When sphalerite (zinc(II) sulfide) (under biaxial strain of +1.2% in the (001) plane) is calculated with DFT (PBE), the lowest optical phonon frequency at Γ (imaginary shown as negative) is 258.0 cm^-1.
We ran DFT (PBE) on WNb2CN2 (P-6m2) and found that its formation enthalpy is -0.63 eV atom⁻¹.
When rhombohedral ordered Cs₀.₅Rb₀.₅I (R-3m, #166) is calculated with r2SCAN+rVV10, the ρ is 3.74 g/cc, the energy relative to competing phases is 22 meV atom⁻¹ and the E_coh is 2.86 eV atom⁻¹.
We ran DFT (r2SCAN) on Li4HgP2 (Pmn21) and found that its total magnetic moment per atom is 0.00 Bohr magnetons per atom.
When cubic potassium fluoride (KF) (Fm-3m, #225) is calculated with r2SCAN+rVV10 (remark: doubtful), the direction-averaged hole mass mh (harmonic mean) is 2.784 m₀.
We ran r2SCAN+U on rhombohedral Cr₃Fe₂O₁₂ (R32, #155) and found that its theoretical minimum direct band gap is 2.15 eV.
We ran MS2 on hexagonal tantalum monocarbide (TaC) (P-62m, #189) and found that its theoretical band gap is 0.00 eV.
When tetragonal Zn₂SeO (P-4m2, #115) is calculated with DFT (PBEsol), the volume is 16.5 Å3/atom.
We ran DFT (r2SCAN) on monoclinic HgLiB₃O₆ (P2₁/c, #14) and found that its electronic dielectric constant is 2.94, its frequency of the lowest Γ-point optical mode is 28 cm^-1 and its maximum phonon frequency ω_max at Γ (with NAC) is 1569 cm^-1.
We ran HSE06+D3 on tetragonal BiLuO₄ (I4₁/a, #88) and found that its formation enthalpy is -2.07 eV atom⁻¹.
When Li2AgB2 (P-6m2) is calculated with DFT (r2SCAN), the ρ is 4.02 g/cc, the E_coh is 3.78 eV atom⁻¹ and the DOS at EF is 0.23 per eV per atom.
When cubic Pd₂ScLu (Fm-3m, #225) is calculated with DFT (PBEsol), the ρ is 9.72 g/cc and the DOS at EF is 0.60 per eV per atom.
When Cs2HfF6 (P-3m1) is calculated with DFT (r2SCAN), the ρ is 5.27 g/cc, the energy relative to competing phases is -43 meV atom⁻¹ and the E_coh is 5.16 eV atom⁻¹.
We ran r2SCAN+rVV10 on rhombohedral ScHgAsI₂ (R3m, #160) and found that its formation enthalpy is -0.74 eV atom⁻¹.
We ran DFT (r2SCAN) on rhombohedral CdLi₂Si (R-3m, #166) and found that its volume is 15.9 Å3/atom.
When cubic CrBiBa₂O₆ (Fm-3m, #225) is calculated with r2SCAN+rVV10, the volume is 13.7 Å3/atom.